First-principles data

PET-OMat-S (machine-learned potential) gives TiAgRu2 (space group I-4m2) an elastic constant C44 of 95.11 GPa and a Poisson's ratio (Voigt–Reuss–Hill average) of 0.357.
HSE06 predicts that LiNbTeS (space group R3m) has a calculated band gap of 0.90 eV.
linear response in PBEsol predicts that Hf4PtAg (space group P4/mmm) has an EPC constant λ of 0.41.
PBEsol gives MoSiC2 (space group R3m) a lowest zone-centre optic mode frequency (negative when imaginary) of 135.5 1/cm.